Simulation summary

At the DFT (r2SCAN) level, Ca2YAgS4 (No. 10) shows a rms displacement along one axis at 0 K (Ag) of 0.068 Å, a rms displacement along one axis at 0 K (Ca) of 0.052 Å, a rms displacement along one axis at 0 K (Y) of 0.041 Å and a rms displacement along one axis at 0 K (S) of 0.053 Å. At the DFT (r2SCAN) level, the neutral v_La defect in La2Cr2CSi2 (No. 139) (supercell of 35 atoms) shows a largest shift of a host atom of 0.080 Å. At the hybrid DFT (HSE06) level, a Cs2H2SiP4O14(001) slab (No. 2) (top layer Cs, then O and O, from the bulk band edges) shows a surface electron affinity of 0.05 eV. At the r²SCAN+SOC level, CuInMo2O8 (No. 15) (remark: The undoped crystal's own electrons and holes change the coefficient by 10 μV/K or more up to 10¹⁹ per cm³ at 600 K and up to 10²⁰ at 900 K, and the second set's often at heavier doping and lower temperature too. Those values, of which some even have their sign reversed, hang on the gap, and on giving electrons and holes the same relaxation time. r2SCAN usually makes a gap too narrow. HSE06 gives these bands a gap of 1.18 eV) shows a undoped Seebeck coefficient (third, 300 K) of -21 μV/K, a undoped Seebeck coefficient (third, 600 K) of -14 μV/K and a undoped Seebeck coefficient (third, 900 K) of -28 μV/K. At the rev-vdW-DF2 level, Sc5SbTe5 (Cm) shows a volume of 26.7 Å³/atom. At the hybrid DFT (HSE06) level, electrons in Er2NiAs2 (P63/mmc) shows a Seebeck coefficient at 600 K (doping 1e+18 per cm³) of -20 μV/K, a Seebeck coefficient at 600 K (doping 1e+19 per cm³) of -20 μV/K, a Seebeck coefficient at 600 K (doping 1e+20 per cm³) of -22 μV/K and a Seebeck coefficient at 600 K (doping 1e+21 per cm³) of -30 μV/K. According to DFT (r2SCAN), V3W5 (Im-3m) (+2.4% uniaxial strain along [111], other dimensions held) (remark: doubtful) has an energy relative to the unstrained cell of 9.718 meV/atom. According to r²SCAN+U shifted to the HSE06 gap, Ca2AgNi2V3O12 (I41/acd) has a refractive index at 589 nm (across c) of 2.18 and a refractive index at 589 nm (along c) of 2.17. At the r²SCAN with HSE06 band edges level, the In_Cd defect in CdCN2 (No. 166) shows a transition level above valence band (+1/-1) of 2.64 eV and a transition level below conduction band (+1/-1) of 0.99 eV. At the r²SCAN+U level, a random alloy of Zn0.5Ni0.5Cr2O4 (Fd-3m) shows a mean sizes of spin moments in atomic spheres (Ni) of 1.66 μB and a mean sizes of spin moments in atomic spheres (Cr) of 2.43 μB. At the DFT (r2SCAN) level, orthorhombic SnF2 shows a hole mass (along c) of 1.4 m_e, a hole mass (along b) of 1.6 m_e and a hole mass (along a) of 1.8 m_e. According to DFT (r2SCAN), Hf8Rh3Ag (No. 123) has an absorption of a small sphere in water (400 to 700 nm) of 13 μm²/μm³ and an absorption of a small sphere in water (700 to 1350 nm) of 5.7 μm²/μm³. According to r²SCAN+SOC, Na3PO3Se (No. 161) has a valence spin splitting of 18 meV and a conduction spin splitting of 0.00 meV. According to r²SCAN+rVV10, AlBS3 (No. 36) has a field gradient Vzz (Al) of 1.17 ×10²¹ V/m², a field gradient's asymmetry (Al) of 0.22, a quadrupole coupling size (Al) of 4.16 MHz, a highest NQR line (Al) of 1.24 MHz, a field gradient Vzz (B) of -0.41 ×10²¹ V/m² and a field gradient's asymmetry (B) of 0.50. According to PET-OMAD-S (machine-learned potential), Ga4SSe5 (No. 12) (remark: without LO-TO splitting) has a highest zone-center phonon frequency of 243 cm-1. According to DFT (r2SCAN), Cs2KCdF5 (No. 71) has a computed least direct gap of 5.10 eV.